compound & space group & method & remark & result \\
\hline
V5S8 & P-1 & r2SCAN meta-GGA & - & total spin moment 1.74 μB/formula unit \\
MnCl2 & Pmmn & r2SCAN+rVV10 & - & net magnetic moment per formula unit 0.00 μB \\
triclinic Zn8Ti7TcN16 & P1 & r2SCAN meta-GGA & the magnetic order is undecided & net moment 1.00 μB/formula unit \\
monoclinic Au2ScRuO6 & C2 & r2SCAN meta-GGA & - & net moment 0.15 μB/formula unit \\
trigonal WVS2Te2 & P3m1 & PBE+D3(BJ) & another spin order may be lower & magnetic moment 0.74 μB/formula unit \\
Ba3Sn2O7 & I4/mmm & r2SCAN meta-GGA & - & total magnetic moment 0.00 μB/formula unit \\
trigonal Ba2Mn2AuP3 & P3m1 & r2SCAN+rVV10 & - & magnetic moment 0.00 μB per formula unit \\
tetragonal H4P4O12 & I-4 & r2SCAN meta-GGA & - & total magnetic moment 0.00 μB/formula unit \\
tetragonal BaSr2RhIn & P4/mmm & r2SCAN meta-GGA & - & net magnetic moment per formula unit 0.84 μB \\
rhombohedral Ca6Rh & R-3 & r2SCAN+rVV10 & - & total magnetic moment 0.00 μB per formula unit \\
clinohedrite (CaZnSiO4·H2O) & - & r2SCAN+rVV10 & - & total magnetic moment 0.00 μB/formula unit \\
orthorhombic Cu3As2 & Cmcm & r2SCAN+rVV10 & - & net magnetic moment 0.00 μB/formula unit \\
monoclinic VPtSe4 & C2/m & RPBE & another spin order may be lower & net moment 1.24 μB per formula unit \\
rhombohedral Fe3Co2 & R-3m & r2SCAN meta-GGA & - & total spin moment 12.14 μB/formula unit \\
monoclinic CsCu2F5 & C2/c & r2SCAN meta-GGA & - & net moment 0.00 μB per formula unit \\
orthorhombic YZr2V3N3 & Pmm2 & r2SCAN meta-GGA & - & net magnetic moment 0.03 μB per formula unit \\